Computed values

Crystal, Symmetry, Method, Result
tetragonal IrFe2V, P4/mmm, DFT-r2SCAN, volume of the conventional unit cell (4 atoms) 51.36 Å³
monoclinic SnGa4S7, Pc, LAK, unit-cell volume (Z = 2) 583.2 Å³; volume per atom 24.30 Å³
Ag2MnSn2F14, C2/m, PBE+U, conventional cell volume (38 atoms) 576.5 Å³; volume per atom 15.17 Å³
tetragonal RuCeSi, P4/nmm, DFT-PBE, conventional cell volume 119.9 Å³; number of atoms in the cell 6
GaGeTe3, P-31m, HSE06+D3(BJ), unit cell volume (Z = 2) 279.8 Å³
hexagonal CoTi3Zr3SeS, P-6, DFT-r2SCAN, volume of the unit cell 150.6 Å³; number of formula units Z 1
LuMo2O6, Pna21, r2SCAN+U, unit cell volume 423.7 Å³; number of atoms in the cell 36
monoclinic MgSr2TeO6, C2/m, DFT-PBEsol, cell volume V 248.2 Å³; number of atoms in the cell 20